{"formula": "C10H12CdO8", "sg": "C2/c", "xc": "r2SCAN+rVV10", "bulk elastic modulus [GPa]": 22}
{"formula": "BaCuAl2", "sg": "Cmcm", "xc": "DFT-r2SCAN", "bulk elastic modulus [GPa]": 50}
{"formula": "Hg4Fe2In3Cr3O16", "sg": "R-3m", "xc": "r2SCAN+U", "bulk elastic modulus [GPa]": 159}
{"formula": "CsIn3O5", "sg": "Pnma", "xc": "DFT-r2SCAN", "bulk elastic modulus [GPa]": 88}
{"formula": "TiNi4S4", "sg": "I-42m", "xc": "DFT-PBEsol", "bulk elastic modulus [GPa]": 125}
{"formula": "CrHfTaO6", "sg": "P4_2nm", "xc": "r2SCAN+U", "bulk elastic modulus [GPa]": 230}
{"formula": "Ce2Fe12P7", "sg": "P-6", "xc": "DFT-r2SCAN", "bulk elastic modulus [GPa]": 143}
{"formula": "BiZrO4", "sg": "P-1", "xc": "r2SCAN+D4", "bulk elastic modulus [GPa]": 148}
{"formula": "CaLaIn2", "sg": "Fm-3m", "xc": "DFT-r2SCAN", "bulk elastic modulus [GPa]": 45}
{"formula": "K2B2S7", "sg": "C2/c", "xc": "DFT-r2SCAN", "bulk elastic modulus [GPa]": 20}
{"formula": "Ti4GeSi3", "sg": "P21/m", "xc": "DFT-r2SCAN", "bulk elastic modulus [GPa]": 150}
{"formula": "CaAgBi2", "sg": "P4/nmm", "xc": "DFT-r2SCAN", "bulk elastic modulus [GPa]": 45}
{"formula": "Sc4TaRh5", "sg": "P4/mmm", "xc": "DFT-r2SCAN", "bulk elastic modulus [GPa]": 149}
{"formula": "SrAg2GaGe", "sg": "I4mm", "xc": "DFT-r2SCAN", "bulk elastic modulus [GPa]": 66}
{"formula": "BiCrTeO6", "sg": "P-31c", "xc": "DFT-r2SCAN", "bulk elastic modulus [GPa]": 152}
{"formula": "DyRhIn5", "sg": "P4/mmm", "xc": "DFT-r2SCAN", "bulk elastic modulus [GPa]": 80}